Rb6CdBr8 (Fm-3m); r²SCAN+rVV10 shifted to the HSE06 gap; optical absorption edge at 10 μm⁻¹ (direct transitions only): 5.32 eV; optical absorption coefficient for vertical transitions at a wavelength of 589 nm: 0.00 per μm; maximum theoretical PV efficiency for a 0.5-micrometer-thick absorber (direct absorption only): 0.0 %
(100) Sr2Mn2SnO8 surface (#12), terminated by Sr over 4 O, from the bulk band edges; r²SCAN+U; E_vac − E_CBM: 0.62 eV
GaAlP2 (#160); r²SCAN+SOC; thermopower of the undoped material at 900 K assuming DOS-proportional scattering: -447 μV K⁻¹
Rh5GaAl4 (#123); r²SCAN; color coordinate L*: 72; CIELAB red-green coordinate a*: 3; b* (CIELAB color): 0.00; chroma in the CIE L*a*b* colour space: 3
Ba6Au5 (#71); r²SCAN; average Bader volume of Ba: 30.3 Å3; average Bader volume of Au: 39.7 Å3
Cu2W2O7 (#12); HSE06; computed band-gap energy: 1.80 eV
α-Al2O3 (R-3c), Cl on O's site next to F on O's site; PBE0; binding energy for Cl_O^+1 + F_O^+1 ⇌ (Cl_O-F_O)^+2 (energy released on pairing): -0.18 eV; binding energy for Cl_O^+1 + F_O^-1 ⇌ (Cl_O-F_O)^0 (energy released on pairing): 1.25 eV
TlYGa2I6 (R3); r²SCAN+rVV10; 4p orbital population per Ga atom (occupied states): 1.1; 5p orbital population per I atom (occupied states): 5.2; occupied I 5p band center relative to the valence band maximum: -2.53 eV
Sr2Ag3Al (#8); r²SCAN (remark: metallic, and in good metals electrons carry most of the heat); carrier thermal conductivity LσT at 300 K calculated with PBEsol: 21 W/m-K; bulk modulus divided by modulus of rigidity: 2.68; longitudinal speed of sound: 3.42 km/s; shear sound velocity: 1.71 km/s; mean sound velocity vm: 1.92 km/s; characteristic Debye temperature Θ: 194 K; κ_min: 0.44 W/m-K
Ti2Cr3Mn (#166); r²SCAN; Fermi-level DOS projected onto Ti 3d orbitals (per eV per Ti atom): 0.27; Fermi-level DOS projected onto Cr 3d orbitals (per eV per Cr atom): 0.47; Fermi-level DOS projected onto Mn 3d orbitals (per eV per Mn atom): 0.35
Ag2SbTe2 (#2); HSE06; computed band-gap energy: 0.33 eV
BiNi2InO6 (#146); r²SCAN+U; shear modulus G: 74.5 GPa; Young's modulus (Y): 194 GPa; Poisson ratio: 0.30; theoretical density: 7.70 g/cm^3; K: 163 GPa; universal anisotropy index (5G_V/GR + KV/KR − 6): 0.07
ZnNiAlO4 (#15); r²SCAN+U; Néel temperature TN: 46 K; mean-field ordering temperature: 57 K; θCW: 44 K; magnon bandwidth W: 52 meV; maximum spin wave speed c_max: 6.2 km/s; velocity of the slowest spin waves: 4.1 km/s
(100) PNF2 surface (#36), terminated by F over PN, from the bulk band edges; r²SCAN+rVV10; surface ionisation energy: 7.81 eV
GaAlN2 (I-42d), N vacancy; r²SCAN with HSE06 band edges; emission FWHM at 300 K for hole capture in charge state 0: 0.54 eV
CaLaMg4As4 (#12); PET-MAD-S 1.6 (machine-learned potential); shear sound speed (polycrystalline): 3.016 km/s; ΘD (elastic): 345.4 K